Calculated properties

formula & symmetry & theory & remark & result \\
\hline
orthorhombic antiperovskite Sr$_3$SiO & - & r2SCAN & - & unit cell volume 513.0 Å³; number of formula units Z 4; volume per atom 25.65 Å³ \\
MgLa2HfO6 & R-3 & r2SCAN & - & unit cell volume (hexagonal axes, 30 atoms) 392.1 Å³; volume per atom 13.07 Å³ \\
MoW$_2$Ta & Imm2 & HSE06 & - & unit cell volume (8 atoms) 129.2 Å³ \\
CrSnAsO6 & P-31c & r2SCAN+U & - & unit cell volume 183.8 Å³; number of atoms in the cell 18 \\
Ti$_4$H$_5$ & P$\bar{4}$2m & r2SCAN & - & unit cell volume 80.91 Å³; number of formula units Z 1; volume per atom 8.990 Å³ \\
KBaTi2O6 & Pmm2 & LDA & doubtful & unit cell volume 120.0 Å³; number of atoms in the cell 10; volume per atom 12.00 Å³ \\
V$_2$NbSb & Ama2 & r2SCAN+D3(BJ) & - & unit cell volume (Z = 4) 252.6 Å³ \\
Ag$_3$Pd$_2$Sr & P6/mmm & r2SCAN & - & unit cell volume (Z = 1) 121.2 Å³; volume per atom 20.20 Å³ \\
Au3Li & Pm-3m & r2SCAN & - & unit cell volume (Z = 1) 65.19 Å³; volume per atom 16.30 Å³ \\
Zn$_2$Ir$_3$ & R$\bar{3}$m & r2SCAN & - & unit cell volume (hexagonal axes) 209.8 Å³; number of formula units Z 3 \\
Ta$_5$Y$_{11}$O$_{28}$ & Pm & r2SCAN & - & unit cell volume (Z = 1) 568.9 Å³ \\
SnGeS$_2$ & Cm & r2SCAN+rVV10 & - & unit cell volume 184.2 Å³; number of formula units Z 2 \\
NaLiSe2 & P3m1 & PBEsol & - & unit cell volume 351.2 Å³; number of atoms in the cell 16 \\
Zn$_2$Rh$_3$Sb & P$\bar{3}$m1 & r2SCAN & - & unit cell volume (Z = 1) 87.06 Å³ \\
Ta$_3$RuO$_8$ & Cmmm & PBE & - & unit cell volume 282.8 Å³; number of formula units Z 2 \\
tetragonal intermetallic ErRhIn$_5$ & P4/mmm & r2SCAN & - & unit cell volume 157.6 Å³; number of formula units Z 1; volume per atom 22.51 Å³ \\